formula & symmetry & theory & result \\
\hline
Na2Fe(SO4)2·2H2O & P21/c & HSE06 & electronic part of the relative permittivity (εel) 2.42; RI 1.56; birefringence 0.022; sub-bandgap reflectance 0.047; high-frequency polarizability α∞ 14.8 Å³ per formula unit \\
Bi3GaS6 & Cmc21 & r2SCAN and r2SCAN+rVV10 & electronic part of the relative permittivity (εel) 11.0; ε_ionic 52.3; RI 3.32; birefringence 0.088; sub-bandgap reflectance 0.288; high-frequency polarizability α∞ 44.8 Å³ per formula unit \\
BaSrMgSbP & Cmc21 & r2SCAN and r2SCAN+rVV10 & electronic part of the relative permittivity (εel) 8.01; ε_ionic 6.73; RI 2.83; birefringence 0.047; sub-bandgap reflectance 0.228; high-frequency polarizability α∞ 26.7 Å³ per formula unit \\
Li6AsS5I & Cc & HSE06 & electronic part of the relative permittivity (εel) 3.89; RI 1.97; birefringence 0.020; sub-bandgap reflectance 0.107; high-frequency polarizability α∞ 31.5 Å³ per formula unit \\
ErAgW2O8 & C2/m & HSE06 & electronic part of the relative permittivity (εel) 4.22; RI 2.05; birefringence 0.098; sub-bandgap reflectance 0.119; high-frequency polarizability α∞ 18.5 Å³ per formula unit \\
Al4Cr2O9 & P-3c1 & HSE06 & electronic part of the relative permittivity (εel) 3.72; RI 1.93; birefringence 0.005; sub-bandgap reflectance 0.101; high-frequency polarizability α∞ 15.2 Å³ per formula unit \\
Y2Cr2O7 & I41/a & HSE06 & electronic part of the relative permittivity (εel) 5.89; RI 2.43; birefringence 0.005; sub-bandgap reflectance 0.173; high-frequency polarizability α∞ 18.2 Å³ per formula unit \\
CaCrO4 & Cmcm & r2SCAN & electronic part of the relative permittivity (εel) 3.14; ε_ionic 5.11; RI 1.77; birefringence 0.074; sub-bandgap reflectance 0.078; high-frequency polarizability α∞ 9.06 Å³ per formula unit \\